First-principles data

trigonal Bi₂In₂Se₅ (space group P3m1)
functional: evGW0 from r²SCAN
Eg^dir (evGW₀): 1.03 eV

Co3Ga2Ge2 (space group Immm)
functional: PBEsol
bulk modulus B: 161 GPa

double perovskite barium indium tantalate
functional: r²SCAN
thermal-expansion term (dE_g/dT)_TE at room temperature: -0.09 meV/K
lattice expansion contribution to the zero-point renormalization of the band gap: -20 meV
implicit (lattice dilation) shift of Eg at room temperature from its static-lattice value: -38 meV

monoclinic Ba₅Au₂O₂ (space group C2/m)
functional: r²SCAN+rVV10
Ba 5d PDOS at EF (states/eV/Ba atom): 0.58
Au 5d PDOS at EF (states/eV/Au atom): 0.025
O 2p PDOS at EF (states/eV/O atom): 0.051

monoclinic In₃Sn (space group C2/m)
functional: r²SCAN+rVV10
total magnetic moment per atom: 0.0 μ_B/atom

tetragonal Sc₂WIr₅B₂ (space group P4/mbm)
functional: r²SCAN
Vzz(Sc): 1.18 ×10²¹ V/m²
EFG asymmetry parameter η at the Sc site: 0.16
Sc quadrupolar coupling magnitude: 6.28 MHz
highest-frequency Sc NQR line: 1.34 MHz
Vzz(W): 4.08 ×10²¹ V/m²
EFG asymmetry parameter η at the W site: 0.00

tetragonal Zn₂SeTe (space group I-42d)
functional: vdW-DF-cx
remark: doubtful: it includes the strain energy of another functional's geometry
enthalpy of formation: -0.5 eV/atom

monoclinic Hg₂Ge₂As₃P (space group C2)
functional: r²SCAN+rVV10
vibrational free energy at 50 K: 29 meV per atom
vibrational free energy at 100 K: 23 meV per atom
vibrational free energy at 200 K: -1 meV per atom
vibrational free energy at 298 K: -36 meV per atom
vibrational free energy at 600 K: -185 meV per atom
vibrational free energy at 1000 K: -442 meV per atom

tetragonal LiCdWF₈ (space group I-4)
functional: r²SCAN+U
average volume per atom: 12 Å³/atom

monoclinic Ti₄BN₂ (101) surface (space group C2/m)
functional: r²SCAN
surface energy: 2.0 J m⁻²

zircon-type holmium orthoarsenate, electrons in the conduction band
functional: HSE06
Seebeck coefficient (1e+18 cm⁻³ doping, 600 K): -479 μV/K
Seebeck coefficient (1e+19 cm⁻³ doping, 600 K): -284 μV/K
Seebeck coefficient (1e+20 cm⁻³ doping, 600 K): -114 μV/K

cubic SrZrO₃(110)/SnS(100) junction
functional: r²SCAN+rVV10
work of separation (WoS): 0.504 J m⁻²
minimum interfacial distance: 2.29 Å
interfacial dipole: -0.246 eV